Within HSE06 hybrid DFT, Fe$_5$Al$_2$ (#166) (remark: doubtful) is found to have a cell volume (hexagonal axes, Z = 3) of 269.8 Å³.